First-principles data

CAM-B3LYP run on Cd1 Pb1 S3 Se1 Sn2 [Cm] (remark: doubtful: it includes the strain energy of another functional's geometry) finished: formation energy referenced to the C2/m phases of PbCdSn₂Se₄ and PbCdSn₂S₄ = 2.429 meV per atom